## wurtzite-stannite Cu2MgSiSe4
strained cells' levels (r2SCAN, without spin-orbit coupling) results
holes' deformation potential: 0.9 eV